r²SCAN gives In4S5Te [C2/m] a conventional cell volume of 493.8 Å³ and a number of atoms in the cell of 20. r2SCAN+U gives α-O8V2Zn3 a unit cell volume (52 atoms) of 576.2 Å³. HSE06+D3 predicts that AlSeBr [R3m] has a cell volume (hexagonal axes, Z = 3) of 237.3 Å³. HSE06 predicts that A15 AuTa3 [Pm-3n] has a unit cell volume (Z = 2) of 141.7 Å³. PBE gives rock salt AgBr [Fm-3m] a cell volume (Z = 4) of 199.1 Å³ and a volume per atom of 24.89 Å³. rVV10 gives PtS3TeZr [P3m1] a unit cell volume of 139.4 Å³ and a number of formula units Z of 1. PBEsol predicts that CaCd3 [Pm-3m] has a unit-cell volume (Z = 1) of 94.67 Å³ and a volume per atom of 23.67 Å³. r²SCAN predicts that D8m Mo5Si3 has a conventional cell volume (Z = 4) of 455.0 Å³. r2SCAN+rVV10 predicts that Cl2NpS2Tl2 [C2/m] has a volume of the unit cell of 413.0 Å³, a number of formula units Z of 2 and a volume per atom of 29.50 Å³. PBE gives Na2S [Pnma] a cell volume of 260.4 Å³, a number of atoms in the cell of 12 and a volume per atom of 21.70 Å³. r²SCAN predicts that GeRu2Zr [Fm-3m] has a unit cell volume (16 atoms) of 243.5 Å³ and a volume per atom of 15.22 Å³. PBEsol gives α-NbO2 [I41/a] a conventional cell volume of 1114 Å³, a number of formula units Z of 32 and a volume per atom of 11.60 Å³. HSE12 gives Ni3Sn [P63/mmc] a volume of the conventional unit cell (8 atoms) of 98.96 Å³. PET-OMat-S (machine-learned potential) gives AlCNi3 [Pm-3m] a cell volume V (Z = 1) of 53.25 Å³. r2SCAN+rVV10 predicts that Tl3GeF7 [Cm] has a unit-cell volume (Z = 2) of 394.2 Å³ and a volume per atom of 17.92 Å³. PET-OMat-S (machine-learned potential) gives FeBiO3 [Pm-3m] (remark: not the ground state) a volume of the conventional unit cell of 61.05 Å³ and a number of atoms in the cell of 5. r²SCAN gives BBaNaO3 [C2/m] a conventional cell volume (Z = 4) of 323.5 Å³. r²SCAN gives perovskite LaLuO3 a unit-cell volume (Z = 4) of 292.6 Å³ and a volume per atom of 14.63 Å³. PBEsol predicts that Cd5Cu [P4/mmm] has a unit-cell volume of 114.8 Å³ and a number of formula units Z of 1. MACE-MPA-0+D3(BJ) (machine-learned potential) gives BaHf2O6Sr [Fm-3m] a conventional cell volume of 572.5 Å³, a number of formula units Z of 4 and a volume per atom of 14.31 Å³. r2SCAN+U gives FO3Ti2 [Pnnm] a unit-cell volume of 127.0 Å³ and a number of atoms in the cell of 12. PBEsol predicts that N-phase NaNbO3 has a unit cell volume (hexagonal axes) of 356.9 Å³ and a number of formula units Z of 6. SevenNet-0 (machine-learned potential) predicts that AsN2U2 [P-3m1] has a unit cell volume of 86.12 Å³ and a number of formula units Z of 1. PBEsol predicts that HfMo3V4 [P4/mmm] has a volume of the conventional unit cell (Z = 1) of 117.3 Å³. TM gives Cr2MoNb2Ta [Cmmm] a cell volume V of 183.5 Å³ and a number of atoms in the cell of 12. r2SCAN+D3(BJ) gives AlNbO4 [P2/c] a unit cell volume of 119.4 Å³ and a number of atoms in the cell of 12. r2SCAN+rVV10 gives KMgP [P4/nmm] a unit cell volume of 146.9 Å³, a number of formula units Z of 2 and a volume per atom of 24.49 Å³. PET-OMat-S+D3(BJ) (machine-learned potential) predicts that AlAs4In3 [Amm2] has a unit cell volume of 432.1 Å³ and a number of formula units Z of 2. PBE predicts that Ge2SiTa [P3m1] has a unit cell volume (Z = 3) of 279.6 Å³. PBEsol predicts that BeTa2 [I4/mcm] has a cell volume V (Z = 4) of 173.4 Å³ and a volume per atom of 14.45 Å³. HSE06 gives PdCu4Sb [F-43m] a volume of the conventional unit cell of 338.5 Å³, a number of atoms in the cell of 24 and a volume per atom of 14.10 Å³. PBEsol predicts that beta-MoNi4 has a unit cell volume of 112.2 Å³ and a number of atoms in the cell of 10.